DFT results

Formula	Space group	Functional	Wire grid polarizer contrast ratio at 248 nm [dB]	TM transmittance of the wire-grid polarizer at 248 nm [%]
hexagonal Ga<sub>2</sub>SeS	P6<sub>3</sub>mc	Meep, on r²SCAN+rVV10 with the gap of HSE06	53.1	28